First-principles data

DFT (LDA) gives tetragonal VZrN2 in P4/mmm, #123 (remark: doubtful) a total spin moment per formula unit of 0.43 μB. rev-vdW-DF2+SOC gives hexagonal PbCoFe in P63/mmc, #194 (remark: another spin order may be lower) a total spin moment per formula unit of 3.46 μB. DFT-r2SCAN predicts that hexagonal TbH3 (remark: 4f moments left out) has a net moment per formula unit of 0.00 μB. DFT-r2SCAN gives hexagonal MoTi2B4C in P-6m2, #187 a magnetic moment of 0.00 μB per formula unit. r²SCAN+U predicts that orthorhombic SnMnCs2O4 in Pca21, #29 has a total spin moment of 0.00 μB per formula unit. r²SCAN+rVV10 predicts that rhombohedral NiNaSe2 in R-3m, #166 has a net magnetic moment of 1.0 μB per formula unit. DFT-r2SCAN gives rhombohedral Ni2CuIO6 in R3, #146 (remark: another spin order may be lower) a magnetic moment of 4.08 μB/formula unit. r²SCAN+U gives monoclinic CrBiO3 in P21/c, #14 a magnetic moment per formula unit of 0.00 μB.